Simulation summary

With r²SCAN, we obtain for CrRu3Ir12 in P4/mmm an E_coh with spin-orbit coupling of 6.24 eV per atom.
With r²SCAN, we obtain for W2Fe3Al2 in R3m an E_coh with spin-orbit coupling of 5.13 eV per atom.